Calculated properties

PBEsol predicts that ScRhAu2 intermetallic (P4/mmm) has a cell volume of 64.64 Å³ and a number of atoms in the cell of 4.

HSE06 gives Ni2CuIn (P4/mmm) a unit cell volume of 52.28 Å³ and a number of atoms in the cell of 4.

PET-OMat-S (machine-learned potential) gives Hf2ZrRuN4 (Pmmm) a cell volume (Z = 1) of 91.07 Å³ and a volume per atom of 11.38 Å³.

WC gives the lead cadmium sulfide PbCdS2 (R-3m) a conventional cell volume (hexagonal axes) of 270.0 Å³ and a number of atoms in the cell of 12.

PBEsol gives CaC2-II (C2/c) a unit cell volume of 187.2 Å³ and a number of formula units Z of 4.

GFN1-xTB (tight binding) predicts that wurtzite GaP (P6_3mc) has a volume of the conventional unit cell of 90.16 Å³ and a number of formula units Z of 2.

WC gives SiGe9 (R3m) a volume of the conventional unit cell (hexagonal axes) of 694.0 Å³ and a number of formula units Z of 3.

r²SCAN gives Ta9V3Nb2 intermetallic (P1) a unit cell volume of 239.2 Å³ and a number of formula units Z of 1.